First-principles data

formula & symmetry & functional & density ρ [g/cc] & energy above the convex hull of competing phases [meV/atom] & cohesion energy [eV/atom] & DOS at E_F [per eV per atom] \\
\hline
Cd2Y & P-3m1 & r2SCAN & 7.24 & 53 & 2.42 & 0.60 \\